Computed values

Crystal	Space group	Method	Remark	Result
Pr2ReC2	Pnma	DFT-r2SCAN	-	unit cell volume 375.2 Å³; number of atoms in the cell 20
rhombohedral Cd3BeS2Te2	R3m, rhombohedral	BEEF-vdW	-	unit cell volume (hexagonal axes, 24 atoms) 674.2 Å³; volume per atom 28.09 Å³
tetragonal Mn2AlO2F3	P-4m2, tetragonal	r²SCAN+U	-	unit cell volume (8 atoms) 89.92 Å³
Cu2ZnSiS4	Pmn21	vdW-DF3-opt2	-	unit cell volume (16 atoms) 288.3 Å³; volume per atom 18.02 Å³
rhombohedral Y7LuC3N	R3m, rhombohedral	BEEF-vdW	-	unit cell volume (hexagonal axes) 794.4 Å³; number of atoms in the cell 36
monoclinic KEuGeS4	P21, monoclinic	rev-vdW-DF2	-	unit cell volume (Z = 2) 356.6 Å³
orthorhombic Ca3TeS2	Immm, orthorhombic	r²SCAN+rVV10	-	unit cell volume (12 atoms) 310.3 Å³
cubic Zn4SnSiO8	F-43m, cubic	r²SCAN+D3(BJ)-ATM	-	unit cell volume (56 atoms) 591.3 Å³
monoclinic MgV3O8	C2/m, monoclinic	SevenNet-0 (machine-learned potential)	-	unit cell volume 303.1 Å³; number of formula units Z 2
HfSi4C5	R3m	DFT-PBE	-	unit cell volume (hexagonal axes) 346.6 Å³; number of atoms in the cell 30
GeSb2Te4	I-4m2	DFT-PBE	-	unit cell volume 451.0 Å³; number of atoms in the cell 14
monoclinic Mn2CAs2O2	C2/m, monoclinic	rev-vdW-DF2	-	unit cell volume (Z = 2) 227.1 Å³
Hg3Mg5S7Se	P3m1	DFT-r2SCAN	-	unit cell volume (16 atoms) 389.5 Å³; volume per atom 24.34 Å³
trigonal In2B2PSb3	P3m1, trigonal	PET-OMAD-S (machine-learned potential)	-	unit cell volume (Z = 1) 184.5 Å³; volume per atom 23.07 Å³
orthorhombic InCuO	Cmme, orthorhombic	DFT (LDA)	-	unit cell volume 194.6 Å³; number of atoms in the cell 12; volume per atom 16.22 Å³
cubic AuInSb	F-43m, cubic	DFT-PBEsol	-	unit cell volume 296.2 Å³; number of atoms in the cell 12
cubic TlBi	Pm-3m, cubic	r²SCAN+rVV10	-	unit cell volume 60.00 Å³; number of formula units Z 1; volume per atom 30.00 Å³
Pb2CdS2Se	P3m1	r²SCAN+SOC	-	unit cell volume 151.8 Å³; number of formula units Z 1; volume per atom 25.30 Å³
monoclinic GeSi2N4	P21/m, monoclinic	MACE-MPA-0 (machine-learned potential)	-	unit cell volume (Z = 2) 157.5 Å³; volume per atom 11.25 Å³
triclinic Nb2Au	P-1, triclinic	SevenNet-l3i5 (machine-learned potential)	doubtful: it relaxed to a cell whose proportions differ from the given one's by over 8%	unit cell volume (6 atoms) 110.3 Å³
MgFe3O6	R3	r²SCAN+U	-	unit cell volume (hexagonal axes, 30 atoms) 302.4 Å³
K2AgNbS4	Fddd	r²SCAN+rVV10	-	unit cell volume 1719 Å³; number of formula units Z 8
trigonal CdZn3Se4	P3m1, trigonal	DFT-PBEsol	-	unit cell volume 189.8 Å³; number of formula units Z 1
tetragonal Sc3Ir2Sn	P4/mmm, tetragonal	DFT-r2SCAN	-	unit cell volume 112.8 Å³; number of atoms in the cell 6
cubic RuCu	Pm-3m, cubic	DFT (LDA)	-	unit cell volume (2 atoms) 24.23 Å³; volume per atom 12.12 Å³
LiAuSe	Cmcm	BEEF-vdW	doubtful: it relaxed to a cell whose proportions differ from the given one's by over 8%	unit cell volume 309.7 Å³; number of atoms in the cell 12; volume per atom 25.80 Å³
orthorhombic Mo3VSi4	Pmmm, orthorhombic	DFT-HSE06	-	unit cell volume (8 atoms) 110.0 Å³
wurtzite SiGe	P63mc, hexagonal	Tersoff (force field)	-	unit cell volume 85.09 Å³; number of atoms in the cell 4; volume per atom 21.27 Å³
hexagonal TiVB4	P6/mmm, hexagonal	DFT-r2SCAN	-	unit cell volume (6 atoms) 48.72 Å³
orthorhombic Ni2Bi	Pnma, orthorhombic	r²SCAN+rVV10	-	unit cell volume (Z = 4) 181.9 Å³
hexagonal HfZrCS	P-6m2, hexagonal	DFT-HSE06	-	unit cell volume 120.3 Å³; number of atoms in the cell 8
KSnSe2S	P-1	r²SCAN+D3(BJ)	-	unit cell volume (10 atoms) 295.3 Å³